Formula; Space group; Method; Compression modulus [GPa]
Pb2SeS; C2/m; PBEsol; 57